Computed values

Task: estimate the GAM result for NiPd₅(10-10) surface (space group R32) (6.7-Å-thick slab).
Answer: magnetic moment 0.5 μB per atom

Q: What does HSE06 give for MnH₂ (space group Pbcn) (same cell size and shape as MgH₂)?
A: The magnetic moment is 1.7 μB per atom.